Stillinger-Weber (force field) gives ZnHgSe2 (P3m1) a unit cell volume of 505.7 Å³ and a number of formula units Z of 5.
DFT (r2SCAN) gives In8IrSc2 (P4/mmm) a unit cell volume of 244.5 Å³, a number of atoms in the cell of 11 and a volume per atom of 22.23 Å³.
SCAN+rVV10 gives PdIn2 (Fm-3m) a cell volume V (Z = 4) of 254.9 Å³.
r2SCAN+rVV10 gives Pt3CuBi8 (R-3) a cell volume V (hexagonal axes) of 911.5 Å³ and a number of formula units Z of 3.
r2SCAN+rVV10 predicts that Hf3TeSe (I4mm) has a unit cell volume (Z = 2) of 226.2 Å³ and a volume per atom of 22.62 Å³.
SevenNet-l3i5 (machine-learned potential) gives CdMg2PAs (P3m1) a unit-cell volume (Z = 1) of 106.3 Å³ and a volume per atom of 21.25 Å³.
SevenNet-0 (machine-learned potential) predicts that La5Au (P4/mmm) has a unit cell volume of 205.5 Å³ and a number of formula units Z of 1.
WC predicts that MgGe2 (P6/mmm) has a unit cell volume (3 atoms) of 56.79 Å³.
DFT (PBEsol) gives HfTa3O8 (Pmmm) (remark: doubtful: the cell isn't fully relaxed) a unit cell volume of 123.0 Å³ and a number of atoms in the cell of 12.
DFT (PBEsol) predicts that Ca2MgHgBi4 (I-4m2) has a volume of the conventional unit cell of 445.5 Å³, a number of atoms in the cell of 16 and a volume per atom of 27.84 Å³.
r2SCAN+rVV10 gives Bi3La8AsTe4 (R-3m) a unit cell volume (hexagonal axes) of 1643 Å³ and a number of formula units Z of 3.
DFT (PBEsol) gives Ga3AlIn2Sc4N10 (Cm) a unit cell volume of 425.7 Å³, a number of formula units Z of 2 and a volume per atom of 10.64 Å³.
optB88-vdW gives IrSF (R3m) a volume of the unit cell (hexagonal axes) of 141.6 Å³ and a number of atoms in the cell of 9.
DFT (r2SCAN) gives AgRh4Sc5 (P4/mmm) a cell volume of 172.3 Å³ and a number of atoms in the cell of 10.
DFT (r2SCAN) gives Zr16AsO31 (P1) a conventional cell volume of 588.0 Å³, a number of atoms in the cell of 48 and a volume per atom of 12.25 Å³.
r2SCAN+rVV10 gives IrAg2LiF8 (P2/m) a conventional cell volume of 164.4 Å³, a number of atoms in the cell of 12 and a volume per atom of 13.70 Å³.